With r²SCAN+rVV10, we obtain for La$_{2}$Te in I4/mmm a volume of 31.8 Å³ per atom.